Simulation summary

Compound; Space group; Functional; Result
Y5SnSe5; C2/m; r²SCAN+rVV10; "N_4d(EF) of Y in states/(eV·Y atom) 0.36; N_5s(EF) of Sn in states/(eV·Sn atom) 0.001; N_5p(EF) of Sn in states/(eV·Sn atom) 0.096; N_4p(EF) of Se in states/(eV·Se atom) 0.036"
tetragonal NiPdPt2; P4/mmm, No. 123; r2SCAN; "worst-axis ρ0λ 8.99 ×10⁻¹⁶ Ω m²; spin polarization of the current 10 %"
orthorhombic GeAs2S2Te2; Pmm2, No. 25; r2SCAN; calculated E_gap 0.00 eV
monoclinic FrPu2Cl6; C2/m, No. 12; r²SCAN+rVV10; "nearest-neighbour Pu–Cl distance 2.77 Å; nearest-neighbour Fr–Cl distance 3.48 Å"